DFT results

compound	symmetry	method	result
CoNiTlCl6	P312	HSE06	largest magnitude of the magnetisation integrated over one Ni-centred atomic sphere 1.68 Bohr magnetons
SrMnP2O7	P21/c	HSE06	largest magnitude of the magnetisation integrated over one Mn-centred atomic sphere 4.18 Bohr magnetons